DFT results

* CdTe, (In(Cd)–Hᵢ) defect complex: HSE06 total magnetization for charge state q = +2 0 μB, total magnetization for charge state q = 0 0 μB
* MgPdCuAu [Pmmm]: r2SCAN elastic stiffness constant C11 169 GPa, elastic stiffness constant C12 106 GPa, elastic stiffness constant C13 109 GPa, elastic stiffness constant C22 191 GPa, elastic stiffness constant C23 111 GPa, elastic stiffness constant C33 194 GPa
* Na2PbF6 [P-31m]: r2SCAN electric field gradient Vzz at Na -0.025 ×10²¹ V/m², asymmetry parameter of the electric field gradient at Na 0.00, magnitude of the Na quadrupole coupling constant 0.062 MHz, highest Na NQR frequency 0.031 MHz, electric field gradient Vzz at Pb 0.66 ×10²¹ V/m², asymmetry parameter of the electric field gradient at Pb 0.00
* Y₅Ca₃Se₈ [No. 166]: r2SCAN ρλ along the worst axis 22.8 ×10⁻¹⁶ Ω m²